| formula | space group | theory | result |
|---|---|---|---|
| half-Heusler ScPdSb | F-43m | PBEsol | unit cell volume (12 atoms) 249.3 Å³ |
| BaLa2FeS5 | I4/mcm | PBE | unit cell volume 865.1 Å³; number of atoms in the cell 36 |
| B20 CoSi | - | MACE-MPA-0+D3(BJ) (machine-learned potential) | unit cell volume (8 atoms) 83.43 Å³; volume per atom 10.43 Å³ |
| SnMgSe2 | P4mm | rev-vdW-DF2 | cell volume V (Z = 1) 109.1 Å³ |
| NbTi2SnS8 | P3m1 | r²SCAN+rVV10 | cell volume 247.3 Å³; number of atoms in the cell 12 |
| RaSrCu2O4 | P4/mmm | r²SCAN+U | unit cell volume 116.9 Å³; number of formula units Z 1; volume per atom 14.61 Å³ |
| Na2NiCrF7 | Imma | PBE+U | unit cell volume (Z = 4) 570.2 Å³ |
| MnAu2 | I4/mmm | r2SCAN | conventional cell volume 100.6 Å³; number of formula units Z 2 |
| YFe3 | R-3m | vdW-DF-cx | cell volume (hexagonal axes) 517.7 Å³; number of atoms in the cell 36 |
| MgPd3Pt2 | P-3m1 | HSE06 | volume of the unit cell 91.48 Å³; number of atoms in the cell 6 |
| TiSnS2Te2 | C2 | PBEsol | cell volume V (Z = 2) 392.2 Å³; volume per atom 32.69 Å³ |
| stannite Cu2ZnSnSe4 | - | r2SCAN | cell volume 369.8 Å³; number of atoms in the cell 16 |